Crystal; Space group; Method; Result
Sn2SeTe; R-3m; LDA; "unit cell volume (hexagonal axes) 671.2 Å³; number of atoms in the cell 24; volume per atom 27.97 Å³"
InAgSeSO₈; Cm, No. 8; HSE; "unit cell volume (24 atoms) 362.5 Å³; volume per atom 15.10 Å³"
titanium molybdenum nitride TiMoN₂; P6₃/mmc, No. 194; r²SCAN; unit cell volume (Z = 2) 78.43 Å³
zinc-blende scandium(III) nitride; -; TPSS; unit cell volume (8 atoms) 117.3 Å³
SnSi3; Pmma; SevenNet-l3i5 (machine-learned potential); "unit cell volume 189.1 Å³; number of atoms in the cell 8"
pyrophanite (manganese metatitanate); -; r²SCANh; "unit cell volume (hexagonal axes) 322.5 Å³; number of formula units Z 6"
cadmium hafnium nitride CdHfN₂; I4₁/amd, No. 141; GGA-PBEsol; "unit cell volume 200.5 Å³; number of atoms in the cell 16"
silver gold nitride AgAu₂N; P4/mmm, No. 123; SevenNet-0 (machine-learned potential); "unit cell volume (4 atoms) 79.51 Å³; volume per atom 19.88 Å³"
AlB₇P₈; P6̄m2, No. 187; PBE+D3(BJ); "unit cell volume (Z = 1) 258.8 Å³; volume per atom 16.17 Å³"
barium palladium antimonide BaPdSb₂; Cmcm, No. 63; vdW-DF-cx; "unit cell volume 442.4 Å³; number of formula units Z 4"
Fe-Co-Mn compound Fe₃CoMn₂; P3m1, No. 156; GGA-PBEsol; unit cell volume (Z = 1) 59.80 Å³
Hf-Ta-Fe compound Hf₃TaFe₄; P4/mmm, No. 123; SevenNet-l3i5 (machine-learned potential); "unit cell volume 120.9 Å³; number of formula units Z 1; volume per atom 15.11 Å³"
chromium molybdenum boride CrMoB₄; Immm, No. 71; MACE-MPA-0 (machine-learned potential); unit cell volume (Z = 2) 100.4 Å³
CoSr₂BaSi₂O₈; P3̄m1, No. 164; HSE; "unit cell volume 184.9 Å³; number of atoms in the cell 14; volume per atom 13.21 Å³"
Sr-Y-Ru compound SrY₃Ru; P6₃/mmc, No. 194; r²SCAN; "unit cell volume 328.0 Å³; number of formula units Z 2; volume per atom 32.80 Å³"
Ca3SiO; Pm-3m; r²SCAN; unit cell volume (5 atoms) 103.6 Å³
Ni-Au-Cu-Ag compound Ni₄Au₂CuAg₂; C2/m, No. 12; MACE-MPA-0 (machine-learned potential); unit cell volume (18 atoms) 256.3 Å³
GaCd₂CuTe₃S; Cm, No. 8; HSE; "unit cell volume (16 atoms) 461.5 Å³; volume per atom 28.84 Å³"
titanium tin tantalum selenide TiSn₂TaSe₈; P2/m, No. 10; r²SCAN+D3(BJ); "unit cell volume 296.8 Å³; number of atoms in the cell 12"
cobalt titanium silicide Co₂TiSi₂; I4/mmm, No. 139; PET-OMat-S (machine-learned potential); unit cell volume (10 atoms) 128.5 Å³
Zr₃CN₂; C2/m, No. 12; SevenNet-l3i5 (machine-learned potential); "unit cell volume (Z = 4) 302.8 Å³; volume per atom 12.62 Å³"
TiAlSiN; P6₃mc, No. 186; PET-OMAD-S (machine-learned potential); "unit cell volume 94.85 Å³; number of formula units Z 2"
Y-Zr-Ta-V compound YZrTaV; Pmm2, No. 25; GGA-PBE; "unit cell volume 84.51 Å³; number of atoms in the cell 4"
ordered Si₃.₅Ge₀.₅C₃; R3m, No. 160; rev-vdW-DF2; "unit cell volume (hexagonal axes) 505.1 Å³; number of atoms in the cell 42"